r2SCAN meta-GGA predicts that LaMn2Si2 in I4/mmm has a cell volume V (Z = 2) of 185.1 Å³.
r2SCAN meta-GGA gives ScRuMoO6 in Pmmn a cell volume V of 402.5 Å³, a number of formula units Z of 4 and a volume per atom of 11.18 Å³.
r2SCAN meta-GGA gives Y6AgIn3 in P21/m a cell volume V (20 atoms) of 546.6 Å³ and a volume per atom of 27.33 Å³.
PET-OMAD-S (machine-learned potential) gives GaSb a cell volume V (8 atoms) of 228.1 Å³ and a volume per atom of 28.51 Å³.